Computed values

compound, symmetry, case, functional, remark, result
LuPd2Si2, I4/mmm, -, r²SCAN, "metallic, and in good metals electrons carry most of the heat", electronic part of the thermal conductivity at 300 K derived from the electrical resistivity via the W–F law 47 W m-1 K-1; bulk/shear modulus ratio 2.72; longitudinal wave velocity 4.93 km/s; shear-wave speed cs 2.45 km/s; mean acoustic wave velocity 2.75 km/s; Debye temperature TD 322 K; theoretical minimum κL 0.84 W m-1 K-1
AlB2-type TaB2, P6/mmm, "-3% uniaxial strain along [11-20], other dimensions held", PET-MAD-S 1.6 (machine-learned potential), -, min. optical phonon freq. at Γ (imag. as negative) 416.6 cm^-1